Q: What does r2SCAN+D3(BJ) give for carbon dioxide (CO2) (No. 60)?
A: The conventional cell volume is 165.9 Å³, the number of atoms in the cell is 12 and the volume per atom is 13.82 Å³.

Task: estimate the r²SCAN result for InAlO (No. 6).
Answer: cell volume 1261 Å³ and number of formula units Z 26

Q: What does revTPSS give for V4Si4SbAs3 (P4mm)?
A: The unit cell volume is 175.1 Å³ and the number of formula units Z is 1.

Q: What does r²SCAN give for Mg3NbO5 (No. 150)?
A: The volume of the unit cell (Z = 6) is 565.4 Å³.

Q: What does GGA-PBEsol give for SnSi5 (No. 119)?
A: The unit-cell volume (12 atoms) is 265.7 Å³.

Q: What does PET-OMat-S (machine-learned potential) give for YNb2Ge2 (No. 139)?
A: The volume of the unit cell is 198.3 Å³, the number of formula units Z is 2 and the volume per atom is 19.83 Å³.

Task: estimate the PET-OMat-S (machine-learned potential) result for AgS4Cl (No. 141).
Answer: unit cell volume 626.2 Å³ and number of formula units Z 4

Task: estimate the r²SCAN result for CuZnH3 (Pm-3m).
Answer: volume of the unit cell 42.44 Å³, number of atoms in the cell 5 and volume per atom 8.488 Å³

Q: What does r2SCAN+U give for Tl4Ni3PdO14 (R-3m)?
A: The cell volume V (hexagonal axes, Z = 3) is 722.7 Å³.

Q: What does PET-OMat-S (machine-learned potential) give for LaCoPb6 (No. 123)?
A: The unit cell volume (8 atoms) is 241.9 Å³.

Task: estimate the r²SCAN result for Y4PNS2 (P2/m).
Answer: unit cell volume 159.8 Å³ and number of formula units Z 1

Q: What does PET-OMat-S (machine-learned potential) give for Ir2NiCuAl4 (Amm2)?
A: The conventional cell volume (Z = 2) is 212.3 Å³ and the volume per atom is 13.27 Å³.